At the r2SCAN level, PtCuGa4 (P4/mmm) shows a width of hyperbolic range of 0.00 eV and a mean interband ε2 from 800 to 2500 nm of 35.
At the r²SCAN+rVV10 level, NbS2 (R-3m) shows a width of hyperbolic range of 0.38 eV and a mean interband ε2 from 800 to 2500 nm of 7.9.